{"compound": "hexagonal La(OH)3", "space_group": "P6_3/m", "system": "electrons as charge carriers", "method": "HSE06 with spin–orbit coupling", "Seebeck coefficient at 900 K (doping 1e+18 per cm³) [μV/K]": -572, "Seebeck coefficient at 900 K (doping 1e+19 per cm³) [μV/K]": -375, "Seebeck coefficient at 900 K (doping 1e+20 per cm³) [μV/K]": -187, "Seebeck coefficient at 900 K (doping 1e+21 per cm³) [μV/K]": -53}
{"compound": "Ca2Ga2S5", "space_group": "P-3m1", "method": "DD-r²SCANH", "computed smallest direct gap [eV]": 2.425}
{"compound": "MgCdTe2", "space_group": "Cm", "method": "r²SCAN", "formation energy [eV/atom]": -0.81}
{"compound": "YCo2Al5", "space_group": "Immm", "method": "r²SCAN", "plasma frequency [eV]": 4.23, "rms Fermi velocity [×10⁵ m/s]": 4.50, "resistivity times mean free path [×10⁻¹⁶ Ω m²]": 13.2, "lowest plasma frequency [eV]": 3.53, "highest plasma frequency [eV]": 4.76, "resistivity times mean free path along best axis [×10⁻¹⁶ Ω m²]": 10.5}